Computed values

compound	symmetry	system	method	remark	calculated bandgap energy [eV]
CsS2SeTi	P-1, #2	(110) face, 13.7 Å thick	HSEsol	-	1.12
Cl4EuY	C2/c, #15	-	HSE	-	0.00
Ag2ZnSiTe4	I-42m	-	HSE06+D3	-	1.10
rock-salt NTb	-	-	HSE	4f levels left out	0.79
Mg2O4Zr	Imma, #74	-	HISS+SOC	-	6.37
CaGa2Si2	P-3m1, #164	in the LaGa2Si2 lattice	r²SCAN	-	0.00
W3Se5S	Cmc21	-	HSE	-	1.66
(C12H14N2)Br2	P-1, #2	-	r2SCAN+rVV10	-	2.40
AlCr2O8Sr	Cm, #8	-	HSE	-	0.36
ordered Cd2Ge0.5Si0.5O4	P2/m, #10	(010) in-plane biaxial strain of +2.4%, no out-of-plane cell relaxation	evGW0@r2SCAN	-	1.73
Ag2PdSn	F-43m, #216	-	HSE	-	0.00
B6BrNa3O10	Pnma, #62	-	HSE	-	6.15